Task: estimate the GGA-PBEsol result for TaNi6In in P4/mmm.
Answer: lowest optical phonon at the zone centre (negative if imaginary) 115.5 cm⁻¹, resistivity from phonons at 300 K (in the basal plane) 12.24 μΩ cm, resistivity from phonons at 300 K (along c) 14.41 μΩ cm, electron-phonon coupling constant λ 0.051 and electrons' mean free path at 300 K 37.16 nm

Task: estimate the GGA-PBEsol result for KLuIn2Br6 in R3.
Answer: lowest optical phonon at the zone centre (negative if imaginary) 34.35 cm⁻¹, mean electronic relative permittivity 3.876, long-wavelength refractive index (mean over directions) 1.969 and birefringence (extraordinary less ordinary index) -0.052

Task: estimate the PET-MAD-S 1.6 (machine-learned potential) result for LaInAl3 in I4mm.
Answer: lowest optical phonon at the zone centre (negative if imaginary) 64.48 cm⁻¹

Task: estimate the GGA-PBEsol result for Sn4GeSi3 in R3m ([1-100]–[0001] shear strain: +6.75%).
Answer: lowest optical phonon at the zone centre (negative if imaginary) 25.79 cm⁻¹

Task: estimate the r²SCAN result for γ′-Co4N (+1% uniaxial strain parallel to [111]).
Answer: lowest optical phonon at the zone centre (negative if imaginary) 133.7 cm⁻¹

Q: What does optPBE-vdW give for TaSe2 in R-3m?
A: The lowest optical phonon at the zone centre (negative if imaginary) is 138.2 cm⁻¹.

Task: estimate the SevenNet-l3i5 (machine-learned potential) result for Heusler TiCo2Al in Fm-3m (+1% uniaxial strain parallel to [110]).
Answer: lowest optical phonon at the zone centre (negative if imaginary) 148.0 cm⁻¹

Q: What does GFN1-xTB (tight binding) give for SnGe in C2/m (2 GPa)?
A: The lowest optical phonon at the zone centre (negative if imaginary) is 29.29 cm⁻¹.